First-principles data

Mg3SnPb2As3Sb3 (Cm) by PET-MAD-S 1.6 (machine-learned potential) => energy of formation -0.2 eV/atom
Al3Zr2Hf2 (P6/mmm) by HSE06 => energy of formation -0.5 eV/atom
ZnAg2Pd3 (Cmmm) by r²SCAN => energy of formation -0.3 eV/atom
ScZnAlSn (Pmmm) by r²SCAN => energy of formation -0.4 eV/atom
V2CuS6 (C2/m) by r²SCAN+D3(BJ) (remark: doubtful: it includes the strain energy of another functional's geometry) => energy of formation -0.7 eV/atom
Ga2PtPdSr (P4/nmm) by r²SCAN => energy of formation -0.8 eV/atom
LiCdInSe3 (Cm) by HSE06 => energy of formation -0.9 eV/atom
NbPd6Zn (P4/mmm) by r²SCAN => energy of formation -0.5 eV/atom